Calculated properties

- Ba3Rh2In4 (C2/m): DFT-r2SCAN volume of the unit cell (18 atoms) 536.6 Å³